Simulation summary

PBEsol + spin-orbit coupling gives AuPd2Mo (P4/mmm, #123) an ωp (E ∥ a) of 6.7 eV and a plasma frequency ωp along c of 5.1 eV.
DFT-r2SCAN predicts that HfPtAl (P-62m) has an ωp (E ∥ a) of 2.7 eV and a plasma frequency ωp along c of 4.8 eV.
DFT-PBEsol predicts that Co2EuSi2 (I4/mmm, #139) has a majority-spin plasma energy of 2.2 eV, a majority-spin density of states at the Fermi level of 0.53 per eV per atom, a majority-spin electron–phonon coupling constant λ of 0.087, a transport e-ph coupling strength of majority-spin electrons of 0.091, a plasma frequency of the minority-spin carriers of 2.8 eV and a minority-spin DOS at EF of 0.25 per eV per atom.
DFT-r2SCAN predicts that Nb5Ge3B (P63/mcm, #193) has an unscreened plasma energy ħω_pl of 3.6 eV, a root mean square electron velocity on the Fermi surface of 0.38 ×10⁶ m/s, an electronic density of states N(EF) for both spin directions of 0.51 per eV per atom, an electron–phonon coupling constant λ of 0.54, a λtr of 0.55 and an energy below which phonons contribute 50% of the transport coupling constant λtr of 20 meV.
DFT-r2SCAN predicts that Ti3AuC (Pm-3m) has an unscreened plasma energy ħω_pl of 2.8 eV, a root mean square electron velocity on the Fermi surface of 0.35 ×10⁶ m/s, an Allen–Dynes logarithmically averaged phonon energy of 24 meV, an Allen–Dynes root-mean-square phonon frequency ω2 of 36 meV, an EPC constant λ × second moment of the phonon energy ⟨ω²⟩ of 260 meV² and a λ-weighted median phonon energy of 26 meV.
DFT-r2SCAN gives rock-salt scandium phosphide (Fm-3m, #225) an unscreened plasma energy ħω_pl of 2.7 eV, a root mean square electron velocity on the Fermi surface of 0.72 ×10⁶ m/s, an electronic density of states N(EF) for both spin directions of 0.10 per eV per atom, an electron–phonon coupling constant λ of 0.11, a λtr of 0.11 and an energy below which phonons contribute 50% of the transport coupling constant λtr of 37 meV.
DFT-r2SCAN gives ZnPd5P (P4/mmm, #123) an unscreened plasma energy ħω_pl of 4.7 eV, a root mean square electron velocity on the Fermi surface of 0.66 ×10⁶ m/s, an electronic density of states N(EF) for both spin directions of 0.28 per eV per atom, an electron–phonon coupling constant λ of 0.22, a λtr of 0.23 and an energy below which phonons contribute 50% of the transport coupling constant λtr of 13 meV.
DFT-r2SCAN predicts that GaZnCu6 (P-6m2, #187) has an ωp (E ∥ a) of 7.2 eV and a plasma frequency ωp along c of 8.9 eV.